First-principles data

- ZnGeTi₂O₆ (space group R3): DFT-r2SCAN unit cell volume (hexagonal axes) 331.8 Å³, number of atoms in the cell 30, volume per atom 11.06 Å³
- Sr3MgO (space group Pm-3m): LAK unit cell volume 152.5 Å³, number of formula units Z 1
- Ti8Cr (space group I4/mmm): DFT-r2SCAN unit cell volume 297.8 Å³, number of atoms in the cell 18, volume per atom 16.54 Å³
- CO₂ (space group Pbcn): r²SCAN+D3(BJ) unit cell volume (Z = 4) 171.2 Å³
- BaAl₂Se₄ (space group Cccm): DFT-HSE06 unit cell volume (28 atoms) 820.4 Å³
- Pd₂In₃ (space group P3̄m1): BLYP unit cell volume (Z = 1) 112.4 Å³
- ScFe₆Sn₆ (space group P6/mmm): DFT-r2SCAN unit cell volume 222.3 Å³, number of atoms in the cell 13
- Ce₃Pd₃Bi₄ (space group I4̄3d): BLYP unit cell volume (40 atoms) 1104 Å³
- DyZnAl (space group P6₃/mmc): DFT-r2SCAN unit cell volume 122.8 Å³, number of formula units Z 2
- MgCrO₄ (space group Cmcm): AM05 unit cell volume 298.9 Å³, number of formula units Z 4
- BaMg2Sb2 (space group P-3m1): DFT (LDA) unit cell volume 154.5 Å³, number of formula units Z 1
- V5Fe (space group P4/mmm): MACE-MPA-0 (machine-learned potential) unit cell volume 77.43 Å³, number of formula units Z 1